Computed values

crystal  space group  method  calculated non-polar reference's band gap [eV]
GeSe4Sr3  #31  r²SCAN+rVV10  1.64